Computed values

crystal; space group; theory; stiffness coefficient c11 [GPa]; stiffness coefficient c12 [GPa]; stiffness coefficient c13 [GPa]; stiffness coefficient c22 [GPa]; stiffness coefficient c23 [GPa]; stiffness coefficient c33 [GPa]
HfTi5C5; C2/m; DFT-r2SCAN; 445; 94.7; 113; 476; 91.1; 459
calcium silver ruthenium oxide (Ca2Ag3RuO6); C2/m, No. 12; DFT-r2SCAN; 147; 56.3; 74.9; 135; 66.6; 309